Simulation summary

Calculations on NpI4 (C2/c, monoclinic) with r2SCAN+rVV10 yield an electron density-of-states effective mass of 11 m0, an effective conduction band density of states (300 K) of 8.7e+20 per cm³, an energy of the next same-spin conduction band above the lowest conduction band of 0.08 eV, a valence-band hole effective mass of 2.3 m0, a density of states effective mass of holes of 3.6 m0 and a valence-band effective DOS at 300 K of 1.7e+20 per cm³.

With r2SCAN+rVV10, we obtain for C10H8Cl2O3 (Cc) an electron density-of-states effective mass of 8.0 m0, an effective conduction band density of states (300 K) of 5.6e+20 per cm³, an energy offset of the second conduction band from the first of 0.00 eV, a valence-band hole effective mass of 5.3 m0, a density of states effective mass of holes of 7.3 m0 and a valence-band effective DOS at 300 K of 4.9e+20 per cm³.